- Pt2PdRh21 (Immm): PBEsol volume of the conventional unit cell 656.0 Å³, number of atoms in the cell 48
- BiMgK (P4/nmm): PET-OMAD-S+D3(BJ) (machine-learned potential) conventional cell volume 183.4 Å³, number of atoms in the cell 6
- Ir6Er2B (Fm-3m): PBE unit cell volume 553.7 Å³, number of atoms in the cell 36, volume per atom 15.38 Å³
- Ga2AlInO6 (Cm): PBEsol cell volume V 221.7 Å³, number of formula units Z 2
- SnRh3 (I4/mmm): r2SCAN volume of the unit cell (16 atoms) 241.3 Å³, volume per atom 15.08 Å³
- Hf3TiN4 (R-3m): PBEsol unit cell volume (hexagonal axes, 24 atoms) 261.6 Å³, volume per atom 10.90 Å³
- AlB3As4 (R3m): PET-OMat-S (machine-learned potential) unit cell volume (hexagonal axes) 386.9 Å³, number of formula units Z 3
- TaZrN2 (P-6m2): r2SCAN volume of the unit cell 44.94 Å³, number of formula units Z 1
- PtPdSi2 (P4mm): PBEsol unit cell volume (Z = 1) 56.59 Å³
- Ga3AlP4 (P3m1): PBEsol cell volume (8 atoms) 161.6 Å³
- Cd5Mg2S7 (R3m): r2SCAN+rVV10+SOC volume of the unit cell (hexagonal axes, 42 atoms) 1020 Å³, volume per atom 24.29 Å³
- ZrSi5C6 (R3): GFN1-xTB (tight binding) unit cell volume (hexagonal axes, Z = 3) 432.5 Å³, volume per atom 12.01 Å³
- SnGe (F-43m): r2SCAN volume of the conventional unit cell 230.1 Å³, number of formula units Z 4, volume per atom 28.76 Å³
- PaTlO4 (I41/a): r2SCAN cell volume 323.8 Å³, number of formula units Z 4, volume per atom 13.49 Å³
- SiGeSeS3 (P1): PBEsol volume of the conventional unit cell 141.4 Å³, number of atoms in the cell 6
- Cd4HgS2Te3 (Cm): MACE-MPA-0 (machine-learned potential) conventional cell volume 645.6 Å³, number of formula units Z 2